1. Sn$_5$Sb$_6$ (space group R$\bar{3}$m, No. 166): r²SCAN, from the Fermi surface direction-averaged plasma frequency 6.35 eV